compound, space group, functional, remark, result
orthorhombic ordered Ge₀.₂₅Si₀.₇₅C, Pmn2₁, DFT (r2SCAN), -, unit cell volume (16 atoms) 171.4 Å³
FeSi-type ReSi, -, DFT (r2SCAN), -, cell volume V (Z = 4) 108.5 Å³
tetragonal Si1 Ti1 Zr1, I4/mmm, r2SCAN+SOC, -, conventional cell volume 210.7 Å³; number of formula units Z 4; volume per atom 17.56 Å³
Pr3Zn11, Immm, DFT (PBE), -, unit cell volume (28 atoms) 539.3 Å³
tetragonal Cu2 In1 O4, I4₁/a, DFT (r2SCAN), -, unit cell volume 288.0 Å³; number of atoms in the cell 28
Pb4Te3Se, Pm-3m, rev-vdW-DF2, -, cell volume 267.0 Å³; number of atoms in the cell 8
hexagonal Au1 Ga1 Hf1, P6̄m2, SCAN+rVV10, doubtful: it relaxed to a cell whose proportions differ from the given one's by over 8%, unit cell volume (Z = 2) 104.7 Å³
hexagonal Co1 Ge1, P6/mmm, r2SCAN+rVV10, -, volume of the conventional unit cell (Z = 3) 80.28 Å³
rhombohedral Hf3 Li1 Pt1 Zr3, R3, HSE12s+SOC, -, volume of the conventional unit cell (hexagonal axes) 492.8 Å³; number of formula units Z 3
tetragonal Sn1 Ti3, P4/mmm, DFT (PBEsol), -, unit cell volume 69.57 Å³; number of formula units Z 1
orthorhombic Co1 Nb1 O4, Cmmm, CHGNet 0.3.0 (machine-learned potential), -, volume of the conventional unit cell 136.4 Å³; number of formula units Z 2; volume per atom 11.37 Å³
hexagonal As1 Ga1, P6₃/mmc, DFT (r2SCAN), -, volume of the unit cell (4 atoms) 76.46 Å³
Sr2Nb5O9, P4/mmm, DFT (r2SCAN), -, unit cell volume 207.4 Å³; number of formula units Z 1
cubic Cu1 Pd1 Sc2, Fm3̄m, SCAN, -, unit-cell volume 276.1 Å³; number of formula units Z 4
Ti2WB6, R-3m, DFT (r2SCAN), -, unit cell volume (hexagonal axes) 229.9 Å³; number of atoms in the cell 27
monoclinic Bi2 Cs3 Te6 U1, C2/m, r2SCAN+rVV10, -, conventional cell volume 981.1 Å³; number of atoms in the cell 24
HfZr2GeO8, C2/m, OFR2, -, volume of the conventional unit cell 283.3 Å³; number of formula units Z 2
orthorhombic B3 Nb2, Cmcm, r2SCAN+rVV10, -, conventional cell volume (Z = 4) 200.8 Å³
monoclinic Fe4 La1 Ni5 Y2, C2, MACE-MPA-0 (machine-learned potential), -, unit cell volume 369.3 Å³; number of atoms in the cell 24
triclinic C2 N6 Ta2 Ti5, P1̄, DFT (r2SCAN), -, unit cell volume (Z = 1) 156.0 Å³
La2Ni, I4/mcm, DFT (PBEsol), -, volume of the unit cell 303.4 Å³; number of formula units Z 4
tetragonal Co5 Mn1 Zn4, P4/mmm, DFT (r2SCAN), -, conventional cell volume 120.1 Å³; number of formula units Z 1
triclinic Ge7 Si4 Sn1, P1, hybrid DFT (HSE06), -, volume of the unit cell (12 atoms) 273.1 Å³; volume per atom 22.76 Å³
orthorhombic Ba4 Cl5 Sb1, Immm, DFT (PBEsol), -, cell volume (20 atoms) 730.9 Å³
orthorhombic Ba1 Te3 Zr1, Pnma, DFT (r2SCAN), -, unit cell volume (20 atoms) 687.4 Å³
trigonal Cu2 Te1, P3̄m1, hybrid DFT (HSE06), -, cell volume (6 atoms) 126.8 Å³
orthorhombic Ag1 Cu4 Li5, Cmmm, PET-OMat-S (machine-learned potential), -, unit-cell volume (20 atoms) 277.4 Å³
triclinic K₂Na₂P₄O₁₂·2H₂O, P1̄, DFT (r2SCAN), -, unit cell volume (52 atoms) 667.2 Å³
trigonal S5 Te1 Zr3, P3m1, DFT (LDA), -, volume of the conventional unit cell 198.9 Å³; number of formula units Z 1
orthorhombic Co1 Na4 O4, Cmcm, DFT (r2SCAN), -, cell volume V 491.8 Å³; number of atoms in the cell 36
cubic Ag1 Cr4 Ni1 S8, F4̄3m, PET-OMat-S (machine-learned potential), -, conventional cell volume 981.4 Å³; number of formula units Z 4
Al1 As1, -, DFT (r2SCAN), -, conventional cell volume (8 atoms) 183.5 Å³; volume per atom 22.94 Å³